Computed values

NaHg2O2I (No. 180) | r²SCAN with spin–orbit coupling | undoped Seebeck coefficient (900 K): -507 μV/K
ordered AgIn0.5Al0.5Te2 (No. 82) | HSE06 with spin–orbit coupling | undoped Seebeck coefficient (900 K): -434 μV/K
SmMgGa (No. 189) | r²SCAN with spin–orbit coupling (remark: The undoped crystal's own electrons and holes change the coefficient by 10 μV/K or more up to 10²⁰ per cm³ at 300 K, up to 10²¹ at 600 K and up to 10²¹ at 900 K, and the second set's often at heavier doping and lower temperature too. Those values, of which some even have their sign reversed, hang on the overlap, and on giving electrons and holes the same relaxation time. r2SCAN can close a real gap. In the DFT code and without spin-orbit coupling, HSE06 gives these bands no gap) | undoped Seebeck coefficient (300 K): -26 μV/K | undoped Seebeck coefficient (600 K): -37 μV/K | undoped Seebeck coefficient (900 K): -35 μV/K
Bi2Cu2O2SeS (No. 99) | HSE06 with spin–orbit coupling | undoped Seebeck coefficient (600 K): -362 μV/K | undoped Seebeck coefficient (900 K): -283 μV/K